crystal	space group	system	method	remark	result	experiment
NpTe4Tl3	Cmmm, no. 65	-	hybrid DFT (HSE06)	-	calculated E_g 0.00 eV	-
alpha-TiNBr	Pmmn	O on N's site, in equilibrium with the phases into which the crystal would decompose	r²SCAN+rVV10 with HSE06 band edges	further charges may be stable	formation energy (charge +1, Fermi level at VBM) -1.64 eV; formation energy (charge 0, Fermi level at VBM) -0.05 eV	-
Sr2FeTaO6	P21/c	(10-1) surface, ending in 2 O over O	r²SCAN+U	-	surface energy σ 1.41 J/m²	-
perovskite KNiF3	Pm-3m	-	r²SCAN0	-	bulk modulus 93 GPa	bulk modulus 85.07 GPa (perovskite, 298 K, adiabatic, ultrasonic pulse)
AsAuPd5	P4/mmm, no. 123	-	DFT (r2SCAN)	-	plasma energy 4.03 eV; r.m.s. Fermi speed 4.86 ×10⁵ m/s; ρλ 16.0 ×10⁻¹⁶ Ω m²; min. plasma freq. 3.81 eV; Drude plasma energy (maximum over directions) 4.13 eV; ρλ along the most favorable axis 15.7 ×10⁻¹⁶ Ω m²	-
PdCr(NH3)4O4	I41/amd	-	r²SCAN+rVV10	-	m*_DOS (electrons) 11 m₀; conduction band effective density of states N_c at room temperature 8.9e+20 cm^-3; CB1–CB2 separation 0.00 eV; hole eff. mass 50 m₀; density of states effective mass of holes 30 m₀; effective DOS N_v (T = 300 K) 4.1e+21 cm^-3	-
Fe4Si4YZr	P4/mmm, no. 123	-	DFT (r2SCAN)	-	plasma energy 3.53 eV; r.m.s. Fermi speed 4.51 ×10⁵ m/s; ρλ 19.7 ×10⁻¹⁶ Ω m²; min. plasma freq. 3.50 eV; Drude plasma energy (maximum over directions) 3.58 eV; ρλ along the most favorable axis 19.5 ×10⁻¹⁶ Ω m²	-
ordered Ba2.5Sr0.5Pt2	C2/m, no. 12	-	DFT (r2SCAN)	-	net magnetization 0.06 μ_B/atom	-
Ag3F7Zr	Cm, no. 8	CB electrons	r²SCAN+SOC	-	thermopower at 900 K for a doping level of 1e+18 cm⁻³ -592 uV/K; thermopower at 900 K for a doping level of 1e+19 cm⁻³ -395 uV/K; thermopower at 900 K for a doping level of 1e+20 cm⁻³ -205 uV/K; thermopower at 900 K for a doping level of 1e+21 cm⁻³ -65 uV/K	-
CaP4	P21/c	-	vdW-DF3-opt1	-	volume 22.7 Å3/atom	-
full-Heusler Co2GaV	-	-	DFT (LDA)	doubtful: the smearing may have much effect on the result	largest local spin magnetic moment μ_spin 0.788 μB	-
a-HfO2–crystalline Pt interface, with 7 O/nm² at the interface	-	-	r²SCAN with HSE06 band edges	a learned potential made the glass; doubtful	barrier height Φ_Bp 1.503 eV	-